When SnPd2SeS2 (C2/m) is calculated with PET-OMat-S (machine-learned potential), the Voigt–Reuss–Hill shear modulus is 18.72 GPa, the Young's modulus E in the Hill approximation is 47.94 GPa, the Poisson's ratio (Voigt–Reuss–Hill average) is 0.281, the longitudinal sound velocity v_l (polycrystalline) is 3.159 km s⁻¹, the polycrystalline transverse sound velocity is 1.745 km s⁻¹ and the Θ_D (elastic) is 208.6 K. When Cu2GeSe2Te (Imm2) is calculated with MACE-MPA-0 (machine-learned potential), the Voigt–Reuss–Hill shear modulus is 20.20 GPa, the Young's modulus E in the Hill approximation is 53.53 GPa, the Poisson's ratio (Voigt–Reuss–Hill average) is 0.325, the longitudinal sound velocity v_l (polycrystalline) is 3.730 km s⁻¹, the polycrystalline transverse sound velocity is 1.900 km s⁻¹ and the Θ_D (elastic) is 219.8 K.